Calculated properties

At the r2SCAN+rVV10 level, Ag24RuP7Te32 (P1) shows a unit-cell volume of 1844 Å³, a number of atoms in the cell of 64 and a volume per atom of 28.82 Å³. According to DFT-LDA, Sr2OS (R-3m) has a volume of the unit cell (hexagonal axes) of 248.9 Å³ and a number of atoms in the cell of 12. At the r2SCAN meta-GGA level, NaCl-type yttrium arsenide shows a cell volume V (8 atoms) of 197.6 Å³. At the PET-MAD-S 1.6 (machine-learned potential) level, HfC2 (P6/mmm) (remark: doubtful: it relaxed to a cell whose proportions differ from the given one's by over 8%) shows a unit cell volume of 25.76 Å³ and a number of formula units Z of 1. At the DFT (PBEsol) level, PtPd7 (Cmmm) shows a cell volume (Z = 2) of 233.2 Å³ and a volume per atom of 14.58 Å³. At the r2SCAN meta-GGA level, Mg5CdO6 (C2/m) shows a unit cell volume (Z = 2) of 240.0 Å³. At the rev-vdW-DF2 level, MoWSSe3 (P3m1) shows a conventional cell volume of 119.3 Å³ and a number of formula units Z of 1. At the r2SCAN+D3(BJ) level, CuC5N3H4S (P21) shows a volume of the conventional unit cell (28 atoms) of 312.1 Å³.